Within vdW-DF3-opt2, Pd2Al (Pnma) is found to have a ΔHf of -0.83 eV atom⁻¹.
Within r2SCAN+SOC, CsRbCd2SbAs (Imm2) is found to have an energy relative to the composition-weighted average of CsRbCd2Sb2 and CsRbCd2As2 in their P4mm forms of 10.51 meV per atom.